First-principles data

formula; symmetry; system; functional; remark; result
YBiS3; P21/m; holes; HSE06 + SOC; -; "thermoelectric power at room temperature and a carrier density of 1e+18 cm⁻³ 473 μV/K; thermoelectric power at room temperature and a carrier density of 1e+19 cm⁻³ 277 μV/K; thermoelectric power at room temperature and a carrier density of 1e+20 cm⁻³ 103 μV/K; thermoelectric power at room temperature and a carrier density of 1e+21 cm⁻³ 29 μV/K"
monoclinic Pb2PdCl6; P21/c; electron carriers; HSE06 + SOC; The electrons are so heavy that they may hop rather than move in bands, which the calculation assumes; "thermoelectric power at room temperature and a carrier density of 1e+18 cm⁻³ -725 μV/K; thermoelectric power at room temperature and a carrier density of 1e+19 cm⁻³ -526 μV/K; thermoelectric power at room temperature and a carrier density of 1e+20 cm⁻³ -329 μV/K; thermoelectric power at room temperature and a carrier density of 1e+21 cm⁻³ -136 μV/K"
trigonal Tl2SnF6; P-3m1; free holes; r²SCAN + SOC; -; "thermoelectric power at room temperature and a carrier density of 1e+18 cm⁻³ 822 μV/K; thermoelectric power at room temperature and a carrier density of 1e+19 cm⁻³ 624 μV/K; thermoelectric power at room temperature and a carrier density of 1e+20 cm⁻³ 425 μV/K; thermoelectric power at room temperature and a carrier density of 1e+21 cm⁻³ 225 μV/K"
Hf2ZrGeO8; I-42m; holes; r²SCAN + SOC; -; "thermoelectric power at room temperature and a carrier density of 1e+18 cm⁻³ 695 μV/K; thermoelectric power at room temperature and a carrier density of 1e+19 cm⁻³ 497 μV/K; thermoelectric power at room temperature and a carrier density of 1e+20 cm⁻³ 306 μV/K; thermoelectric power at room temperature and a carrier density of 1e+21 cm⁻³ 158 μV/K"
BiScTe3; R3m; electrons; HSE06 + SOC; -; "thermoelectric power at room temperature and a carrier density of 1e+18 cm⁻³ -48 μV/K; thermoelectric power at room temperature and a carrier density of 1e+19 cm⁻³ -106 μV/K; thermoelectric power at room temperature and a carrier density of 1e+20 cm⁻³ -61 μV/K"
orthorhombic Bi4Se3S3; Pmc21; free holes; r²SCAN + SOC; The undoped crystal's own electrons and holes change the coefficient by 10 μV/K or more up to 10¹⁹ per cm³ at 900 K, and the second set's often at heavier doping and lower temperature too. Those values hang on the gap, and on giving electrons and holes the same relaxation time. r2SCAN usually makes a gap too narrow. HSE06 gives these bands a gap of 1.11 eV; "thermoelectric power at room temperature and a carrier density of 1e+18 cm⁻³ 516 μV/K; thermoelectric power at room temperature and a carrier density of 1e+19 cm⁻³ 321 μV/K; thermoelectric power at room temperature and a carrier density of 1e+20 cm⁻³ 146 μV/K; thermoelectric power at room temperature and a carrier density of 1e+21 cm⁻³ 45 μV/K"
monoclinic In3AsTe3; Cm; electron carriers; r²SCAN + SOC; The undoped crystal's own electrons and holes change the coefficient by 10 μV/K or more up to 10¹⁸ per cm³ at 300 K, up to 10¹⁹ at 600 K and up to 10¹⁹ at 900 K, and the second set's often at heavier doping and lower temperature too. Those values hang on the gap, and on giving electrons and holes the same relaxation time. r2SCAN usually makes a gap too narrow. HSE06 gives these bands a gap of 0.37 eV; "thermoelectric power at room temperature and a carrier density of 1e+18 cm⁻³ -145 μV/K; thermoelectric power at room temperature and a carrier density of 1e+19 cm⁻³ -61 μV/K"
wurtzite-stannite Cu2HgGeS4; -; free holes; HSE06 + SOC; -; "thermoelectric power at room temperature and a carrier density of 1e+18 cm⁻³ 546 μV/K; thermoelectric power at room temperature and a carrier density of 1e+19 cm⁻³ 351 μV/K; thermoelectric power at room temperature and a carrier density of 1e+20 cm⁻³ 173 μV/K; thermoelectric power at room temperature and a carrier density of 1e+21 cm⁻³ 66 μV/K"
Ag2PO3F; C2/c; holes; HSE06 + SOC; The holes are so heavy that they may hop rather than move in bands, which the calculation assumes; "thermoelectric power at room temperature and a carrier density of 1e+18 cm⁻³ 749 μV/K; thermoelectric power at room temperature and a carrier density of 1e+19 cm⁻³ 551 μV/K; thermoelectric power at room temperature and a carrier density of 1e+20 cm⁻³ 353 μV/K; thermoelectric power at room temperature and a carrier density of 1e+21 cm⁻³ 159 μV/K"
olivine-type Mg2GeS4; -; electron carriers; HSE06 + SOC; -; "thermoelectric power at room temperature and a carrier density of 1e+18 cm⁻³ -485 μV/K; thermoelectric power at room temperature and a carrier density of 1e+19 cm⁻³ -291 μV/K; thermoelectric power at room temperature and a carrier density of 1e+20 cm⁻³ -128 μV/K; thermoelectric power at room temperature and a carrier density of 1e+21 cm⁻³ -32 μV/K"
UN2; Fm-3m; holes; r²SCAN + SOC; The undoped crystal's own electrons and holes change the coefficient by 10 μV/K or more up to 10¹⁸ per cm³ at 600 K and up to 10²⁰ at 900 K, and the second set's often at heavier doping and lower temperature too. Those values hang on the gap, and on giving electrons and holes the same relaxation time. r2SCAN usually makes a gap too narrow. HSE06 gives these bands a gap of 1.35 eV; "thermoelectric power at room temperature and a carrier density of 1e+18 cm⁻³ 717 μV/K; thermoelectric power at room temperature and a carrier density of 1e+19 cm⁻³ 519 μV/K; thermoelectric power at room temperature and a carrier density of 1e+20 cm⁻³ 323 μV/K; thermoelectric power at room temperature and a carrier density of 1e+21 cm⁻³ 144 μV/K"
trigonal ZnSnTeO6; P321; free holes; HSE06 + SOC; -; "thermoelectric power at room temperature and a carrier density of 1e+18 cm⁻³ 709 μV/K; thermoelectric power at room temperature and a carrier density of 1e+19 cm⁻³ 512 μV/K; thermoelectric power at room temperature and a carrier density of 1e+20 cm⁻³ 321 μV/K; thermoelectric power at room temperature and a carrier density of 1e+21 cm⁻³ 158 μV/K"
monoclinic InGaF4; C2/c; electron carriers; r²SCAN + SOC; -; "thermoelectric power at room temperature and a carrier density of 1e+18 cm⁻³ -413 μV/K; thermoelectric power at room temperature and a carrier density of 1e+19 cm⁻³ -222 μV/K; thermoelectric power at room temperature and a carrier density of 1e+20 cm⁻³ -73 μV/K; thermoelectric power at room temperature and a carrier density of 1e+21 cm⁻³ -51 μV/K"
orthorhombic La3NS3; Pnma; electron carriers; r²SCAN + SOC; -; "thermoelectric power at room temperature and a carrier density of 1e+18 cm⁻³ -435 μV/K; thermoelectric power at room temperature and a carrier density of 1e+19 cm⁻³ -242 μV/K; thermoelectric power at room temperature and a carrier density of 1e+20 cm⁻³ -90 μV/K"
CaYAgSe3; P21/m; electrons; HSE06 + SOC; -; "thermoelectric power at room temperature and a carrier density of 1e+18 cm⁻³ -411 μV/K; thermoelectric power at room temperature and a carrier density of 1e+19 cm⁻³ -220 μV/K; thermoelectric power at room temperature and a carrier density of 1e+20 cm⁻³ -76 μV/K"
monoclinic CaSn5Te6; C2/m; free holes; r²SCAN + SOC; The undoped crystal's own electrons and holes change the coefficient by 10 μV/K or more up to 10¹⁸ per cm³ at 600 K and up to 10¹⁹ at 900 K, and the second set's often at heavier doping and lower temperature too. Those values hang on the gap, and on giving electrons and holes the same relaxation time. r2SCAN usually makes a gap too narrow. HSE06 gives these bands a gap of 0.51 eV; "thermoelectric power at room temperature and a carrier density of 1e+18 cm⁻³ 238 μV/K; thermoelectric power at room temperature and a carrier density of 1e+19 cm⁻³ 156 μV/K; thermoelectric power at room temperature and a carrier density of 1e+20 cm⁻³ 95 μV/K; thermoelectric power at room temperature and a carrier density of 1e+21 cm⁻³ 39 μV/K"
orthorhombic YCuSnSe2S; Cmcm; free holes; HSE06 + SOC; -; "thermoelectric power at room temperature and a carrier density of 1e+18 cm⁻³ 468 μV/K; thermoelectric power at room temperature and a carrier density of 1e+19 cm⁻³ 280 μV/K; thermoelectric power at room temperature and a carrier density of 1e+20 cm⁻³ 153 μV/K; thermoelectric power at room temperature and a carrier density of 1e+21 cm⁻³ 93 μV/K"
tetragonal ZrSnTe; P4/nmm; free holes; HSE06 + SOC; -; "thermoelectric power at room temperature and a carrier density of 1e+20 cm⁻³ 30 μV/K; thermoelectric power at room temperature and a carrier density of 1e+21 cm⁻³ 38 μV/K"
Rb2SrCr2O8; R-3m; holes; HSE06 + SOC; -; "thermoelectric power at room temperature and a carrier density of 1e+18 cm⁻³ 684 μV/K; thermoelectric power at room temperature and a carrier density of 1e+19 cm⁻³ 486 μV/K; thermoelectric power at room temperature and a carrier density of 1e+20 cm⁻³ 291 μV/K; thermoelectric power at room temperature and a carrier density of 1e+21 cm⁻³ 115 μV/K"
tetragonal BaLa2ZnO5; I4/mcm; electron carriers; HSE06 + SOC; -; "thermoelectric power at room temperature and a carrier density of 1e+18 cm⁻³ -480 μV/K; thermoelectric power at room temperature and a carrier density of 1e+19 cm⁻³ -285 μV/K; thermoelectric power at room temperature and a carrier density of 1e+20 cm⁻³ -114 μV/K; thermoelectric power at room temperature and a carrier density of 1e+21 cm⁻³ -25 μV/K"
orthorhombic SrLaAuO3; Cmcm; free holes; HSE06 + SOC; -; "thermoelectric power at room temperature and a carrier density of 1e+18 cm⁻³ 649 μV/K; thermoelectric power at room temperature and a carrier density of 1e+19 cm⁻³ 451 μV/K; thermoelectric power at room temperature and a carrier density of 1e+20 cm⁻³ 261 μV/K; thermoelectric power at room temperature and a carrier density of 1e+21 cm⁻³ 106 μV/K"
Bi2O3; P21/c; holes; HSE06 + SOC; -; "thermoelectric power at room temperature and a carrier density of 1e+18 cm⁻³ 618 μV/K; thermoelectric power at room temperature and a carrier density of 1e+19 cm⁻³ 420 μV/K; thermoelectric power at room temperature and a carrier density of 1e+20 cm⁻³ 228 μV/K; thermoelectric power at room temperature and a carrier density of 1e+21 cm⁻³ 62 μV/K"
BaSrCaMgSi2O8; P3m1; holes; r²SCAN + SOC; -; "thermoelectric power at room temperature and a carrier density of 1e+18 cm⁻³ 782 μV/K; thermoelectric power at room temperature and a carrier density of 1e+19 cm⁻³ 584 μV/K; thermoelectric power at room temperature and a carrier density of 1e+20 cm⁻³ 387 μV/K; thermoelectric power at room temperature and a carrier density of 1e+21 cm⁻³ 193 μV/K"
Na3Rh(NO2)6; R-3m; holes; r²SCAN + SOC; -; "thermoelectric power at room temperature and a carrier density of 1e+18 cm⁻³ 742 μV/K; thermoelectric power at room temperature and a carrier density of 1e+19 cm⁻³ 544 μV/K; thermoelectric power at room temperature and a carrier density of 1e+20 cm⁻³ 346 μV/K; thermoelectric power at room temperature and a carrier density of 1e+21 cm⁻³ 149 μV/K"
rhombohedral Ca3SeO6; R-3; free holes; r²SCAN + SOC; -; "thermoelectric power at room temperature and a carrier density of 1e+18 cm⁻³ 755 μV/K; thermoelectric power at room temperature and a carrier density of 1e+19 cm⁻³ 556 μV/K; thermoelectric power at room temperature and a carrier density of 1e+20 cm⁻³ 359 μV/K; thermoelectric power at room temperature and a carrier density of 1e+21 cm⁻³ 166 μV/K"
SrGe2O5; P-1; electrons; HSE06 + SOC; -; "thermoelectric power at room temperature and a carrier density of 1e+18 cm⁻³ -357 μV/K; thermoelectric power at room temperature and a carrier density of 1e+19 cm⁻³ -172 μV/K; thermoelectric power at room temperature and a carrier density of 1e+20 cm⁻³ -49 μV/K"
tetragonal Mg2HgCdS4; I-42m; electron carriers; r²SCAN + SOC; -; "thermoelectric power at room temperature and a carrier density of 1e+18 cm⁻³ -300 μV/K; thermoelectric power at room temperature and a carrier density of 1e+19 cm⁻³ -126 μV/K; thermoelectric power at room temperature and a carrier density of 1e+20 cm⁻³ -34 μV/K"
monoclinic Ba2Ca(BO3)2; C2/m; electron carriers; r²SCAN + SOC; -; "thermoelectric power at room temperature and a carrier density of 1e+18 cm⁻³ -475 μV/K; thermoelectric power at room temperature and a carrier density of 1e+19 cm⁻³ -280 μV/K; thermoelectric power at room temperature and a carrier density of 1e+20 cm⁻³ -111 μV/K; thermoelectric power at room temperature and a carrier density of 1e+21 cm⁻³ -28 μV/K"
orthorhombic bismuth niobate; Cmc21; free holes; r²SCAN + SOC; -; "thermoelectric power at room temperature and a carrier density of 1e+18 cm⁻³ 671 μV/K; thermoelectric power at room temperature and a carrier density of 1e+19 cm⁻³ 473 μV/K; thermoelectric power at room temperature and a carrier density of 1e+20 cm⁻³ 279 μV/K; thermoelectric power at room temperature and a carrier density of 1e+21 cm⁻³ 123 μV/K"
KTlO2; R-3m; electrons; r²SCAN + SOC; -; "thermoelectric power at room temperature and a carrier density of 1e+18 cm⁻³ -351 μV/K; thermoelectric power at room temperature and a carrier density of 1e+19 cm⁻³ -167 μV/K; thermoelectric power at room temperature and a carrier density of 1e+20 cm⁻³ -48 μV/K"
triclinic C8HCsN4O2; P-1; electron carriers; HSE06 + SOC; The electrons are so heavy that they may hop rather than move in bands, which the calculation assumes; "thermoelectric power at room temperature and a carrier density of 1e+18 cm⁻³ -714 μV/K; thermoelectric power at room temperature and a carrier density of 1e+19 cm⁻³ -516 μV/K; thermoelectric power at room temperature and a carrier density of 1e+20 cm⁻³ -318 μV/K; thermoelectric power at room temperature and a carrier density of 1e+21 cm⁻³ -124 μV/K"
Ba3CaTi2O8; P-3m1; holes; r²SCAN + SOC; -; "thermoelectric power at room temperature and a carrier density of 1e+18 cm⁻³ 788 μV/K; thermoelectric power at room temperature and a carrier density of 1e+19 cm⁻³ 590 μV/K; thermoelectric power at room temperature and a carrier density of 1e+20 cm⁻³ 391 μV/K; thermoelectric power at room temperature and a carrier density of 1e+21 cm⁻³ 191 μV/K"